{"compound": "Ag4PtAu", "space_group": "P-3m1, trigonal", "system": "4/4 superlattice", "method": "PBEsol", "density of states within about 0.4 eV of the Fermi level [states/eV per atom]": 0.310}
{"compound": "Mn2In2O7", "space_group": "Fd-3m", "method": "r²SCAN+U", "site moments (Mn) [μB]": 2.68}
{"compound": "Ag7Zn2Al3", "space_group": "P2/m", "method": "r2SCAN", "states at the Fermi level per eV per atom of its element (Ag 4d)": 0.048, "states at the Fermi level per eV per atom of its element (Zn 3d)": 0.007, "states at the Fermi level per eV per atom of its element (Al 3p)": 0.41}
{"compound": "Ga7AlAs8", "space_group": "F-43m", "method": "r2SCAN", "band gap's slope at 300 K (by vibrations at a fixed lattice) [meV/K]": -0.27, "band gap's zero point shift (by vibrations at a fixed lattice) [meV]": -38, "band gap's shift at 300 K (by vibrations at a fixed lattice) [meV]": -96}
{"compound": "IrF4", "space_group": "P212121, orthorhombic", "system": "neutral F vacancy defect, under F-rich growth conditions, 4a site at x = 0.03, y = 0.86, z = 0.74", "method": "r2SCAN", "remark": "Another defect let the crystal relax to a form that is 10 meV per atom lower, so the crystal is unstable at 0 K, and these numbers are for the undistorted form", "unrelaxed formation energy [eV]": 3.38, "change of net moment [μB]": 1}
{"compound": "NaCu2SbCl6", "space_group": "R-3, rhombohedral", "method": "r²SCAN+rVV10 shifted to the HSE06 gap", "refractive index at long wavelengths": 2.03, "electronic permittivity": 4.14, "refractive index at 589 nm": 2.14, "birefringence at long wavelengths": 0.161, "birefringence at 589 nm": 0.201, "Abbe number": 12}
{"compound": "BaPdPtSn2", "space_group": "P4/nmm, tetragonal", "method": "r2SCAN", "electrons per atom (filled shells, Ba 5p)": 6.0, "band centre from the Fermi level (filled shells, Ba 5p) [eV]": -13.44, "electrons per atom (filled shells, Pd 4d)": 9.4, "band centre from the Fermi level (filled shells, Pd 4d) [eV]": -3.10, "electrons per atom (filled shells, Pt 5d)": 9.1, "band centre from the Fermi level (filled shells, Pt 5d) [eV]": -3.32}
{"compound": "YF3", "space_group": "P-3c1, trigonal", "system": "hole carriers", "method": "HSE06+SOC", "highest power factor over relaxation time (300 K) [×10¹⁰ W/(m K² s)]": 6.8, "highest power factor over relaxation time (600 K) [×10¹⁰ W/(m K² s)]": 14, "highest power factor over relaxation time (900 K) [×10¹⁰ W/(m K² s)]": 15}